Calculations on Ta7NdO19 in P1 with HSE06 (remark: 4f levels left out) yield a computed minimum direct band gap of 4.62 eV.
With r²SCAN+SOC, we obtain for SnCaAg2Cl6 in R3 (remark: doubtful) an average electron effective mass of 3.33 m_0.
Calculations on Ge5Si in P3m1 (+0.8% uniaxial strain along [0001]) with GFN1-xTB (tight binding) yield an energy relative to the unstrained structure of 0.527 meV atom⁻¹ and a stress along the uniaxial loading direction (positive for tension) of 0.849 GPa.
With r2SCAN, we obtain for GaCo3Ge2 in P6/mmm an imaginary dielectric function ε2 (interband only) at 3 eV of 10 and an imaginary dielectric function ε2 (interband only) at 5 eV of 14.
Calculations on HfCs2Cl4Br2 in I4/mmm with HSE06+BSE yield an exciton binding energy (lowest direct state) of 1.769 eV, a lowest optically allowed excitonic transition energy of 3.522 eV and a refractive index at λ = 589 nm from the Bethe–Salpeter equation of 1.887.
With LDA, we obtain for a neutral Pt vacancy (5-fold site) in Zr2Pt3NiSi4 in P-4m2 (40-atom cell) an average DOS within approximately ±0.4 eV of the Fermi level of 0.473 states/eV per atom.
With r²SCAN+U, we obtain for CaV(BO3)2 in P-1 (at 300 K) a lattice thermal conductivity along the a axis within a single 100 nm grain of 7.8 W/(m·K), a b-axis κph within one 100 nm crystallite of 7.9 W/(m·K) and a κL along c in a single 100 nm grain of 4.7 W/(m·K).
Calculations on FeSrTeO6 in C2 with r²SCAN with spin–orbit coupling yield a spin-only saturation magnetization μ₀M_s of 0.38 T.
With r²SCAN+rVV10, we obtain for GaRb2CsAs2 in Ibam a ΔE_hull of 39 meV atom⁻¹, an energy of cohesion of 2.49 eV atom⁻¹ and a mass density of 4.11 g cm⁻³.
With r2SCAN, we obtain for Al3Zr5Hf in P6_3/mcm a mean Bader atomic volume of hafnium of 19.9 Å^3, a mean Bader atomic volume of zirconium of 18.7 Å^3 and a mean Bader atomic volume of aluminum of 23.4 Å^3.
With r²SCAN+rVV10, we obtain for AuNiBa3 in C2/m a shortest Ni–Ni bond length of 2.26 Å, a shortest Ba–Ni bond length of 2.96 Å, a shortest Au–Au bond length of 3.27 Å and a shortest Ba–Au bond length of 3.30 Å.
With r²SCAN and r²SCAN+rVV10, we obtain for Ag2BaSiSe4 in I222 a max. EO coefficient rij of 3.27 pm/V, a maximum electro-optic figure of merit n³r of 54.1 pm/V and a highest n³r normalized by the relative permittivity in the field direction of 4.70 pm/V.
With r2SCAN, we obtain for EuOF in R-3m (at 600 K) a lattice thermal conductivity of 4.0 W/(m·K), a κ_lat without phonon-isotope scattering of 4.1 W/(m·K), a lattice thermal conductivity at a grain size of 100 nm of 3.1 W/(m·K), a lattice contribution to the thermal diffusivity of 1.4 mm²/s, a ρc_v of 2.84 MJ/(m³ K) and an anharmonic phonon linewidth as a percentage of phonon frequency (weighted by heat capacity) of 4.6.
Calculations on the (1 0 0) facet of SnIrCa in P4/nmm (4.4 Å thick) with TASK yield an average DOS within approximately ±0.2 eV of the Fermi level of 0.736 states/eV per atom.
With r²SCAN+rVV10, we obtain for GeAsP in P1 a formation energy per atom of 0.07 eV atom⁻¹.
Calculations on Al2ZnSe2S2 in Pm with r2SCAN yield a conduction-band effective mass at 22° from [101] of 0.28 m_0 and an electron effective mass perpendicular to that direction of 0.22 m_0.
Calculations on SiBC2 in P-4m2 with phonons alone in r²SCAN, at 300 K yield an electron λ_mfp (300 K, r2SCAN) of 8.6 nm.
With HSE06, we obtain for double perovskite IrLuBa2O6 a computed minimum direct band gap of 1.20 eV.
Calculations on IrZrP in P2_1/m with r2SCAN yield a σ_abs/V for a small spherical nanoparticle in water at λ = 400–700 nm of 9.6 μm²/μm³ and a σ_abs/V for a small spherical nanoparticle in water at λ = 700–1350 nm of 3.6 μm²/μm³.
Calculations on LaSH in P-6m2 (at 12 GPa) with PBEsol yield an average electron effective mass of 0.34 m_0.
With r²SCAN+U shifted to the HSE06 gap, we obtain for KLi2CeBr6 in R3 a direct-transition absorption onset at α = 1 × 10⁴ cm⁻¹ of 6.06 eV, a computed excess of the optical onset over the energy gap of 1.23 eV, a direct-transition absorption onset at α = 10 × 10⁴ cm⁻¹ of 6.96 eV, a 589 nm absorption coefficient due to k-conserving transitions of 0.00 per μm and an ideal solar cell efficiency for a 0.5 μm thick absorber with direct absorption only of 0.0 %.
Calculations on RaBiO4B in Pnma with r2SCAN yield a zz component of the B electric-field-gradient tensor in its principal axis system of 3.07 ×10²¹ V/m², an EFG asymmetry parameter η at the B site of 0.09, a magnitude of e²qQ/h at the B site of 3.01 MHz and a highest nuclear quadrupole resonance frequency of boron of 1.51 MHz.
With BEEF-vdW, we obtain for ZrS2 in P63mc a lowest zone-center optical phonon frequency (negative if imaginary) of 14.52 cm^-1.
With r2SCAN, we obtain for Mn3YB2 in P6/mmm a site-projected magnetic moment of Y of -0.21 μB, a site-projected magnetic moment of Mn of 2.39 μB and a site-projected magnetic moment of B of -0.24 μB.
With r²SCAN+rVV10, we obtain for TlNbOBr4 in C2 (+1.6% biaxial strain in the (010) plane, other dimensions held) a mean nearest-neighbour (NN) spacing of 2.447 Å, a minimum first-shell distance around Br of 2.555 Å and a distance from bromine to the furthest atom in its first coordination sphere of 2.568 Å.
Calculations on the Ag 3d core level of AgCd2GaS4 in Pmn21 (reference: silver, in space group 225) with r2SCAN yield a core-level binding energy referenced to the VBM of 366.94 eV, a core-level binding energy shift of -1.36 eV, an initial-state BE shift of -2.40 eV and a final-state contribution to the core-level shift of 1.04 eV.
Calculations on ZnNi4Fe3 in Pmmm with r2SCAN yield a σ_abs/V for a small spherical nanoparticle in water at λ = 400–700 nm of 14 μm²/μm³ and a σ_abs/V for a small spherical nanoparticle in water at λ = 700–1350 nm of 4.7 μm²/μm³.
Calculations on ScTi8O6 in P-3m1 with r2SCAN yield a formation energy per atom of -2.26 eV atom⁻¹.
Calculations on VNiF6 in P-1 with r²SCAN+U yield a TN of 19 K, a magnetic ordering temperature in the mean-field approximation of 41 K, a paramagnetic Curie–Weiss temperature of -23 K, an energy width of the spin-wave spectrum of 23 meV, a spin-wave velocity vsw (maximum) of 5.5 km/s and a minimum spin-wave velocity of 0.37 km/s.
With r²SCAN with spin–orbit coupling, we obtain for valence-band holes in orthorhombic perovskite ZrBaS3 (remark: The undoped crystal's own electrons and holes change the coefficient by 10 μV/K or more up to 10¹⁸ per cm³ at 900 K, and the second set's often at heavier doping and lower temperature too. Those values hang on the gap, and on giving electrons and holes the same relaxation time. r2SCAN usually makes a gap too narrow. HSE06 gives these bands a gap of 1.75 eV) a S at carrier concentration 1e+18 cm⁻³ and T = 600 K of 762 μV/K, a S at carrier concentration 1e+19 cm⁻³ and T = 600 K of 564 μV/K, a S at carrier concentration 1e+20 cm⁻³ and T = 600 K of 368 μV/K and a S at carrier concentration 1e+21 cm⁻³ and T = 600 K of 182 μV/K.
With r2SCAN, we obtain for SnFe4Zr in F-43m a mean Bader atomic volume of zirconium of 14.2 Å^3, a mean Bader atomic volume of iron of 13.7 Å^3 and a mean Bader atomic volume of tin of 20.9 Å^3.
With HSE06, we obtain for WGdN3 in P2_1/m a computed minimum direct band gap of 2.82 eV and a computed fundamental gap including spin–orbit effects of 2.77 eV.